VBO4 [I-4, #82], conduction electrons by HSE06 + spin-orbit coupling → highest power factor over relaxation time (300 K) 21 ×10¹⁰ W/(m K² s), highest power factor over relaxation time (600 K) 24 ×10¹⁰ W/(m K² s), highest power factor over relaxation time (900 K) 22 ×10¹⁰ W/(m K² s)
mercurous tungstate [C2/c, #15], temperature: 600, bands: hse06, carriers: holes, doping: 19 by AMSET without the carriers' screening of phonons (r2SCAN's bands fitted to HSE06's, with spin-orbit coupling) → mobility of holes at 600 K by AMSET 4 cm²/(V s), mobility of holes at 600 K by AMSET along the second-best axis 3 cm²/(V s), share of polar phonons in the pure crystal's scattering of holes at 600 K 93 %, rate at which polar phonons scatter holes in the pure crystal at 600 K 442.5 per ps, mobility with 10¹⁹ holes per cm³ at 600 K by AMSET 4 cm²/(V s), conductivity with 10¹⁹ holes per cm³ at 600 K by AMSET 6 S/cm
Mo4Co3 [P6/mmm, #191] by r2SCAN → permittivity at 633 nm (ε1) -9.2, permittivity at 633 nm (ε2) 33
ordered WSe1.5S0.5 [R3m, #160] by HSE06 → calculated band gap 0.9 eV